Calculated properties

| Compound | Symmetry | Case | Method | Remark | Result |
|---|---|---|---|---|---|
| AgLi4Cl5 | I4/mmm, #139 | temperature: 300, carriers: holes, doping: 19 | r²SCAN | - | calculated band gap in the presence of spin-orbit coupling 2.53 eV |
| YSI | Pmmn, #59 | - | HSE06 | - | calculated min. direct gap 3.61 eV |
| TaCeBa2O6 | Fm-3m, #225 | - | r²SCAN | - | D_calc 7.12 g cm⁻³; energy relative to competing phases 16 meV atom⁻¹; cohesive energy per atom 6.67 eV/atom |
| ordered BeTe0.75Se0.25 | P-43m, #215 | - | PBEsol | - | Hill shear modulus 43.17 GPa; VRH-averaged elastic modulus E 105.8 GPa; ω_max(Γ) of the simulation cell 561.8 cm⁻¹; enthalpy of mixing ΔH_mix from the F-43m end members BeTe and BeSe 26.03 meV atom⁻¹; Poisson's ratio (Voigt–Reuss–Hill average) 0.225; longitudinal wave velocity of the polycrystalline aggregate 4.942 km s⁻¹ |
| CuLuSe2 | P3m1, #156 | - | r²SCAN | - | electronic dielectric permittivity εel (r2SCAN meta-GGA) 8.64 |
| WLiNaCl6 | Pmmm, #47 | - | r2SCAN+rVV10 | - | mean atomic volume 26.1 Å³/atom |
| PdMn2Ca2Sb4 | P4mm, #99 | - | r²SCAN | - | largest local moment 4.08 μB; saturation magnetic polarisation Js 0.00 T; magnitude of the spin polarisation P at the Fermi energy 0.0 %; energy of the lowest non-ferromagnetic order relative to the ferromagnetic state -220 meV per magnetic atom |
| TaTiGe2 | P4/mmm, #123 | - | MACE-MPA-0 (machine-learned potential) | - | softest optical mode frequency at q = 0 (negative if unstable) 42.49 cm⁻¹ |
| NiCeLaO4 | I4mm, #107 | (001) biaxial strain, ε = +3% | PBE | doubtful | total magnetic moment per atom 0.06 μB per atom |
| Na2Pd3Ge5 | Ibam | - | r²SCAN | - | D_calc 6.53 g cm⁻³; energy relative to competing phases 49 meV atom⁻¹; cohesive energy per atom 3.68 eV/atom; DOS at EF 0.32 per eV per atom |
| InMg2KP | P4/nmm, #129 | - | r2SCAN+rVV10 | - | total magnetic moment per atom 0.00 μB per atom |
| 2H-SnS2 | - | (0001) biaxial strain, ε = -1% | PET-OMat-S+D3(BJ) (machine-learned potential) | - | softest optical mode frequency at q = 0 (negative if unstable) 202.7 cm⁻¹ |